According to r2SCAN+rVV10, Al4CdSb4S (R3m) (at 300 K) has a phonon frequency below which 50% of the heat is carried of 52 1/cm and a phonon frequency below which 90% of the heat is carried of 92 1/cm.
According to r2SCAN, AlGa4Zn3La2 (P-4m2) has a main component V_zz of the EFG tensor at La of 5.65 ×10²¹ V/m², a (V_xx − V_yy)/V_zz at the La site of 0.16, a size of the La NMR quadrupolar coupling C_Q of 28.1 MHz, a highest nuclear quadrupole resonance frequency of lanthanum of 6.01 MHz, a main component V_zz of the EFG tensor at Al of -1.80 ×10²¹ V/m² and a (V_xx − V_yy)/V_zz at the Al site of 0.00.
At the HSE06 level, HgRb4As2 (R-3m) shows a calculated direct gap E_g^dir of 1.40 eV, a calculated band gap in the presence of spin-orbit coupling of 1.25 eV and a calculated direct gap E_g,dir with spin-orbit coupling included of 1.31 eV.
At the r2SCAN+rVV10 with HSE06 band edges level, a trigonal PtSe2(0001)/cubic BaO(100) Schottky contact (remark: this method failed a lab check: a barrier's change between two metals on one substrate) shows an n-type SBH of 2.46 eV and a p-type SBH of 0.77 eV.
According to r2SCAN+rVV10 with HSE06 band edges, a cubic ZrIr3(110)/cubic CsPbF3(110) Schottky contact (remark: this method failed a lab check: a barrier's change between two metals on one substrate) has an n-type SBH of 2.07 eV and a p-type SBH of 0.691 eV.
According to r2SCAN, In2GaAl3As6 (P-4m2) has a formation energy of -0.51 eV per atom.
At the r2SCAN level, Sr2HfS4 (Pbam) (-0.5% uniaxial strain along [010]) shows a lowest optical phonon frequency at Γ (imaginary shown as negative) of 18.00 1/cm, a relative permittivity ε_r (electronic contribution, averaged over directions) of 5.397 and a directionally averaged long-wavelength refractive index of 2.323.
According to r2SCAN, AlRu4Sc5 (P4/mmm) has an ω_p of 5.51 eV, an rms electron group velocity at E_F of 6.07 ×10⁵ m/s, a ρλ of 10.6 ×10⁻¹⁶ Ω m², a lowest plasma frequency ω_p of 4.55 eV, a largest intraband plasma frequency of 5.93 eV and a ρλ product along the best axis of 9.08 ×10⁻¹⁶ Ω m².
At the r2SCAN+rVV10 level, SrBr2 (Pnma) shows a Sr–Br nearest-neighbor distance of 3.06 Å.
At the r2SCAN level, the (0001) surface of Zr5Sn3B (P63/mcm) (ending in Zr3Sn3 over Zr2B) shows a WF of 4.23 eV.
At the DD-r2SCANH with spin-orbit coupling level, Al5La3O12 garnet shows an offset of the lowest direct gap above the band gap computed with DD-r²SCANH of 0.00 eV.
At the r2SCAN level, LiTlZrF6 (P312) (+1.5% biaxial strain in the (0001) plane) shows a lowest optical phonon frequency at Γ (imaginary shown as negative) of 48.67 1/cm, a relative permittivity ε_r (electronic contribution, averaged over directions) of 2.283, a directionally averaged long-wavelength refractive index of 1.511 and a birefringence n_∥ − n_⊥ relative to the optic axis of 0.018.
At the r2SCAN+rVV10 level, the (311) ordered Ga0.875Al0.125As surface (F-43m) shows a surface energy γ of 1.05 J m⁻².
According to LAK, MgBeZn2Te4 (R3m) has a conduction-band effective mass of 0.16 mₑ.
According to rVV10, hexagonal GaTe (+2.4% uniaxial strain along [1-100], other dimensions held) has a lowest optical phonon frequency at Γ (imaginary shown as negative) of 15.24 1/cm.
According to r2SCAN, ordered Hf0.5Zr0.5Zn (P4/mmm) has a mean imaginary dielectric constant ε₂ due to interband transitions at wavelengths of 800 to 2500 nm of 33.